According to HSE06 hybrid DFT, hexagonal holmium trihydride (remark: 4f levels left out) has a computed E_gap of 0.18 eV. At the HSE06 hybrid DFT level, BaSr₅O₆ (P6̄2m) shows a computed E_gap of 4.33 eV. According to DFT (PBEsol), ordered Zn₀.₇₅Hg₀.₂₅S₀.₇₅Te₀.₁₂₅Se₀.₁₂₅ (Imm2) (-0.8% biaxial strain in the (001) plane) has a computed E_gap of 0.58 eV. At the HSE06 hybrid DFT level, Cs₄NaAg₃F₁₂ (I4/mmm) shows a computed E_gap of 1.55 eV. According to MN12-SX, Pt₃Al (Pm3̄m) (+0.8% biaxial strain in the (110) plane) has a computed E_gap of 0.00 eV. According to HSE12s, the (100) surface of Ta₅Ga₃ (I4/mcm) (10.2 Å film) has a computed E_gap of 0.00 eV. According to HSE06 hybrid DFT, BiCuF₆ (C2/m) has a computed E_gap of 2.98 eV. According to HSE03, the (010) surface of sodium ozonide (NaO₃) (Imm2) (10.8 Å film) has a computed E_gap of 0.00 eV. According to r2SCAN+SOC, Cs₂SeF₂Cl₄ (I4/mmm) (+0.75% uniaxial strain along [110]) has a computed E_gap of 2.77 eV. At the HSEsol level, ferric selenite (Fe₂(SeO₃)₃) (P6₃/m) shows a computed E_gap of 3.65 eV. According to HSE06 hybrid DFT, LaNiIrGe₂ (I4̄m2) has a computed E_gap of 0.00 eV. According to HSE06 hybrid DFT, TiRe5N3 (P63mc) has a computed E_gap of 0.00 eV.